Calculated properties

We ran DFT (r2SCAN) on PdZrF6 (R-3) and found that its volume of the conventional unit cell (hexagonal axes) is 369.6 Å³, its number of atoms in the cell is 24 and its volume per atom is 15.40 Å³.
We ran r2SCAN+rVV10 on WAs (Pnma) and found that its unit-cell volume is 130.0 Å³, its number of atoms in the cell is 8 and its volume per atom is 16.25 Å³.
When Ti₆GaC₅Sb (#164) is calculated with DFT (r2SCAN), the unit cell volume (Z = 2) is 333.6 Å³.
We ran DFT (r2SCAN) on HgMgTe₂ (#160) and found that its unit cell volume (hexagonal axes) is 415.3 Å³ and its number of formula units Z is 3.
We ran hybrid DFT (HSE06) on Pb₂AlNbO₆ (#225) and found that its cell volume V (Z = 4) is 479.8 Å³ and its volume per atom is 12.00 Å³.
When CoB (cobalt monoboride) (#62) is calculated with DFT (r2SCAN), the unit cell volume (8 atoms) is 60.50 Å³.
We ran PET-OMat-S (machine-learned potential) on MnCoIn (#107) and found that its cell volume is 90.20 Å³ and its number of formula units Z is 2.
When Ca₂PH (#166) is calculated with r2SCAN+rVV10, the conventional cell volume (hexagonal axes) is 259.8 Å³, the number of formula units Z is 3 and the volume per atom is 21.65 Å³.
We ran DFT (r2SCAN) on Ta₃VO₁₀ (#38) and found that its unit-cell volume is 456.5 Å³ and its number of atoms in the cell is 28.
When ordered Mg₂.₅Zn₀.₅In (#139) is calculated with DFT (r2SCAN), the cell volume (16 atoms) is 342.1 Å³.
We ran DFT (PBEsol) on In2GaN3 (P-3m1) and found that its volume of the conventional unit cell (6 atoms) is 69.08 Å³ and its volume per atom is 11.51 Å³.
When Heusler HfNi₂Al is calculated with PET-OMAD-S (machine-learned potential), the volume of the unit cell (Z = 4) is 218.7 Å³.